FrGdO₂ in #194 / r2SCAN / pressure coefficient of the band gap dE_g/dP 12.8 meV/GPa / theoretical band gap volume deformation potential -1.02 eV / theoretical volume deformation potential of the minimum direct band gap -1.02 eV / volume dependence of the magnetic moment, ∂ln m/∂ln V 0.02 / K 80.0 GPa
Ag₃MnSc₃S₈ in #166 / r2SCAN / pressure coefficient of the band gap dE_g/dP -34.1 meV/GPa / theoretical band gap volume deformation potential 2.32 eV / theoretical volume deformation potential of the minimum direct band gap 1.43 eV / volume dependence of the magnetic moment, ∂ln m/∂ln V 0.31 / K 68.0 GPa
K₂SbCl₃F₂ in #19 / r2SCAN / pressure coefficient of the band gap dE_g/dP -0.2 meV/GPa / theoretical band gap volume deformation potential 0.00 eV / theoretical volume deformation potential of the minimum direct band gap -0.05 eV / K 16.9 GPa
SrFeRhO₆ in #149 / r2SCAN+U / pressure coefficient of the band gap dE_g/dP 10.3 meV/GPa / theoretical band gap volume deformation potential -0.98 eV / theoretical volume deformation potential of the minimum direct band gap -1.00 eV / volume dependence of the magnetic moment, ∂ln m/∂ln V 0.69 / K 95.2 GPa